Simulation summary

Within DFT-r2SCAN, the Cr-Cu-Al compound CrCuAl2 (P4/mmm) is found to have an ε″ (interband, 0.5 eV) of 26, an ε″ (interband, 0.75 eV) of 36, an ε″ (interband, 1 eV) of 31, an ε″ (interband, 1.25 eV) of 27, an ε″ (interband, 1.5 eV) of 27 and an ε″ (interband, 2 eV) of 26. The 155Gd Mössbauer effect in GdHCl2 (P63/mmc) was studied in r2SCAN+rVV10, where its Gd isomer shift relative to the SmPd3 source equals 0.60 mm/s, its quadrupolar coupling constant at the Gd nucleus equals 5.63 mm/s, its Vzz(Gd) equals 12.8 ×10²¹ V/m² and its ηQ(Gd) equals 0.00. The (10-10) facet of scandium iron arsenide Sc6FeAs2 (P-62m) (Sc termination above As) was studied in DFT-r2SCAN, where its directionally averaged tensile surface stress equals 0.2 N/m. Within DFT-r2SCAN, the potassium lithium lead oxide K2Li14Pb3O14 (Immm) (T = 300 K) is found to have a wavenumber below which vibrational modes carry 50% of the heat current of 45 cm⁻¹ and a wavenumber below which vibrational modes carry 90% of the heat current of 248 cm⁻¹. the Ti-Pt-Au compound Ti2Pt2Au (P4/mbm) was studied in DFT-r2SCAN, where its elastic constant C11 equals 237 GPa, its elastic constant C12 equals 172 GPa, its elastic constant C13 equals 170 GPa, its elastic constant C33 equals 188 GPa, its elastic constant C44 equals 68.4 GPa and its elastic constant C66 equals 72.1 GPa. Within DFT-r2SCAN, ErHSe (P-6m2) is found to have a mean Bader basin volume V_Bader of Er of 14.2 Å3, a mean Bader basin volume V_Bader of H of 7.2 Å3 and a mean Bader basin volume V_Bader of Se of 26.5 Å3. Within r2SCAN+rVV10, the barium strontium magnesium selenide BaSrMgSe3 (Pnma) is found to have an RMS atomic displacement (Mg, a axis, 298 K) of 0.101 Å, an rms displacement u_rms of Mg along [010] at T = 298 K of 0.102 Å, a u_rms of Mg along c at 298 K of 0.106 Å, an RMS atomic displacement (Se, a axis, 298 K) of 0.102 Å, an rms displacement u_rms of Se along [010] at T = 298 K of 0.106 Å and a u_rms of Se along c at 298 K of 0.106 Å. spinel cadmium selenochromite was studied in DFT-r2SCAN, where its spin magnetic moment of Cr equals 2.96 Bohr magnetons. Within DFT-r2SCAN, the Ti-Rh compound TiRh4 (I4/m) is found to have a CIELAB lightness L* of 88, an a* coordinate in CIELAB color space of 1, a CIELAB b* of -1 and a C* of 1. Hole-type charge carriers in barium yttrium rhodium oxide Ba3YRhO6 (R-3c) was studied in r2SCAN+SOC (remark: The holes are so heavy that they may hop rather than move in bands, which the calculation assumes), where its absolute Seebeck coefficient S(T = 900 K) at doping level N = 1e+18 cm⁻³ equals 873 μV/K, its absolute Seebeck coefficient S(T = 900 K) at doping level N = 1e+19 cm⁻³ equals 675 μV/K, its absolute Seebeck coefficient S(T = 900 K) at doping level N = 1e+20 cm⁻³ equals 476 μV/K and its absolute Seebeck coefficient S(T = 900 K) at doping level N = 1e+21 cm⁻³ equals 279 μV/K. Within rVV10, C6H8As2 (P21/c) is found to have a formation energy of 0.0 eV per atom. Within SevenNet-0 (machine-learned potential), the tantalum iron antimonide TaFeSb (P63mc) (remark: without LO-TO splitting) is found to have a highest optical phonon frequency at Γ of 246 cm⁻¹. Within DFT-r2SCAN, the Mn-Cu-Al compound Mn4CuAl5 (P4/mmm) is found to have an a-axis length of 2.747 Å and a length of lattice vector c of 17.67 Å. MgZn2-type ThTc2 was studied in DFT-r2SCAN, where its SC gap equals 0.40 meV, its relative spread of the superconducting gap equals 36 %, its λL equals 69 nm, its coherence length ξ equals 120 nm, its electronic specific heat coefficient γ including electron-phonon enhancement equals 8.6 mJ/(K² mol of formula units) and its N_↑(EF) + N_↓(EF) equals 0.70 per eV per atom. Within optB88-vdW, a slab cut parallel to the (110) plane of Cr-Ru-Ir-Ga compound CrRuIrGa (thickness: approx. 10 Å) (remark: not the ground state) is found to have a magnetization M of 0.5 Bohr magnetons per atom. Within DFT-r2SCAN, the potassium sodium vanadium oxide KNaV2O6 (C2/c) is found to have an RMS atomic displacement (V, a axis, 298 K) of 0.101 Å, a u_rms of V along c at 298 K of 0.087 Å, an RMS atomic displacement (O, a axis, 298 K) of 0.134 Å, an rms displacement u_rms of O along [010] at T = 298 K of 0.145 Å and a u_rms of O along c at 298 K of 0.123 Å.